{"formula": "Ca2CdO3", "sg": "Immm", "xc": "SCAN", "remark": "doubtful: it includes the strain energy of another functional's geometry", "formation enthalpy [eV per atom]": -2.63}
{"formula": "KSO2Br", "sg": "Pmmn, no. 59", "xc": "r2SCAN+rVV10", "formation enthalpy [eV per atom]": -1.47}
{"formula": "CsIO3 (caesium iodate)", "sg": "R3m, no. 160", "xc": "r2SCAN+D4", "formation enthalpy [eV per atom]": -1.13, "measured": "CsIO3 (phase not stated): formation enthalpy = -526.3 kJ/mol (298 K)"}
{"formula": "Zr2Nb2SnGe", "sg": "Cmcm", "xc": "PET-OMat-S (machine-learned potential)", "formation enthalpy [eV per atom]": -0.52}
{"formula": "ordered GeSe0.25S0.75", "sg": "Pm, no. 6", "xc": "r2SCAN+rVV10", "formation enthalpy [eV per atom]": -0.21}
{"formula": "BaTaAs2", "sg": "P63/mmc, no. 194", "xc": "SevenNet-l3i5 (machine-learned potential)", "formation enthalpy [eV per atom]": -0.69}
{"formula": "BaMg2PtCu", "sg": "P4/nmm, no. 129", "xc": "r²SCAN", "formation enthalpy [eV per atom]": -0.44}
{"formula": "Ga3NPAs", "sg": "Imm2", "xc": "PBEsol", "formation enthalpy [eV per atom]": -0.22}